First-principles data

r2SCAN meta-GGA gives rhombohedral Sr$_3$AgPtO$_6$ (R$\bar{3}$c) (remark: without LO-TO splitting) a highest phonon wavenumber at q = 0 (without LO–TO splitting) of 594 1/cm. r²SCAN + SOC predicts that D024 HfPt$_3$ (P6$_3$/mmc) (remark: The undoped crystal's own electrons and holes change the coefficient by 10 μV/K or more up to 10²⁰ per cm³ at 300 K, up to 10²¹ at 600 K and up to 10²¹ at 900 K, and the second set's often at heavier doping and lower temperature too. Those values, of which some even have their sign reversed, hang on the overlap, and on giving electrons and holes the same relaxation time. HSE06 gives these bands no gap) has an undoped conductivity σ along lattice vector a divided by scattering time τ at 300 K of 47 ×10¹⁸ per Ω m s, an undoped conductivity σ along lattice vector a divided by scattering time τ at 600 K of 48 ×10¹⁸ per Ω m s, an undoped conductivity σ along lattice vector a divided by scattering time τ at 900 K of 50 ×10¹⁸ per Ω m s, a σ$_c$/τ (undoped, 300 K) of 91 ×10¹⁸ per Ω m s, a σ$_c$/τ (undoped, 600 K) of 92 ×10¹⁸ per Ω m s and a σ$_c$/τ (undoped, 900 K) of 98 ×10¹⁸ per Ω m s. HSE06 + SOC gives orthorhombic CuScZrSe$_4$ (Imma) an undoped conductivity σ along lattice vector a divided by scattering time τ at 300 K of 0.0023 ×10¹⁸ per Ω m s, an undoped conductivity σ along lattice vector a divided by scattering time τ at 600 K of 0.12 ×10¹⁸ per Ω m s, an undoped conductivity σ along lattice vector a divided by scattering time τ at 900 K of 0.64 ×10¹⁸ per Ω m s, a conductivity-to-relaxation-time ratio (undoped, b direction, 300 K) of 0.0026 ×10¹⁸ per Ω m s, a conductivity-to-relaxation-time ratio (undoped, b direction, 600 K) of 0.15 ×10¹⁸ per Ω m s and a conductivity-to-relaxation-time ratio (undoped, b direction, 900 K) of 0.73 ×10¹⁸ per Ω m s. G₀W₀@r²SCAN predicts that tetragonal Sr$_2$MgGe$_2$O$_7$ (P$\bar{4}$2$_1$m) has a calculated E$_g$^dir (G0W0, no excitonic effects) of 6.75 eV. r2SCAN meta-GGA gives tetragonal ThRh$_2$Si$_2$ (I4/mmm) a calculated band gap with SOC of 0.00 eV. r2SCAN meta-GGA predicts that tetragonal Fe$_2$Ni$_9$Al (P4/mmm) has an imaginary dielectric function ε$_2$ (interband only) at 3 eV of 14 and an imaginary dielectric function ε$_2$ (interband only) at 5 eV of 5.4. r2SCAN meta-GGA predicts that CdAs2 (I4122) (+1.6% uniaxial strain along [001]) has a lowest Γ-point phonon frequency excluding acoustic modes (imaginary reported as negative) of 51.93 1/cm. r2SCAN meta-GGA predicts that the (0 0 1) orthorhombic Hf$_3$Mn$_2$Ga$_6$ surface (Pmmn) (terminated by Hf over 2 Ga and 2 Hf) has a workfunction of 4.22 eV. r2SCAN meta-GGA gives V5Ru4Rh (P4/mmm) an unscreened free-carrier plasma energy ħω_p of 4.90 eV, a lowest principal unscreened plasma frequency of 4.27 eV, a lowest plasmon frequency of 10.80 eV, a solar energy absorption of an opaque layer of 36 %, a daylight transmission at 10 nm thickness of 15 % and a width of the hyperbolic region of 0.00 eV. HSE06 hybrid DFT gives a S–Mg defect pair (S$_\text{O}$–Mg$_\text{Ga}$) in beta-Ga$_2$O$_3$ (remark: Mg_Ga–S_O(+5) has rearranged away from the named sites; Mg_Ga–S_O(+5) may not be converged) a magnetic moment (q = +5) of 0 Bohr magnetons. r²SCAN+rVV10 gives C18H16MnN5O4 (P-1) a Mn 3d PDOS per atom integrated over occupied states of 5.0, a centre of gravity of the occupied Mn 3d states with respect to the top of the valence band of -3.24 eV, a C 2p PDOS per atom integrated over occupied states of 2.7, a centre of gravity of the occupied C 2p states with respect to the top of the valence band of -5.80 eV, an O 2p PDOS per atom integrated over occupied states of 4.4 and a centre of gravity of the occupied O 2p states with respect to the top of the valence band of -5.13 eV. MACE-MPA-0 (machine-learned potential) gives orthorhombic HfPt$_5$ (Cmmm) an E$_{form}$ of -0.76 eV/atom. r2SCAN meta-GGA gives rhombohedral MgPt$_6$Al$_8$ (R$\bar{3}$) a compression modulus of 157 GPa. r2SCAN meta-GGA predicts that the (11$\bar{2}$0) hexagonal LaFe$_3$Pt$_2$ surface (P6/mmm) has a surface energy of 1.46 J/m^2. r²SCAN+U gives Y2W3O12 (C2/c) a net spin moment of 0.00 Bohr magnetons per atom. r2SCAN meta-GGA gives Li2ZnGeO4 (Pmn21) (at 300 K) a phonon thermal conductivity of 17 W m⁻¹ K⁻¹, a κ$_{lat}$ without phonon-isotope scattering of 18 W m⁻¹ K⁻¹, a phonon thermal conductivity κ$_{ph}$ in grains of size 100 nm of 9.3 W m⁻¹ K⁻¹, a lattice thermal diffusivity (D$_{lat}$) of 6.2 mm²/s, an isochoric volumetric heat capacity of 2.80 MJ/(m³ K) and a heat-capacity-weighted anharmonic linewidth-to-frequency ratio in percent of 0.95.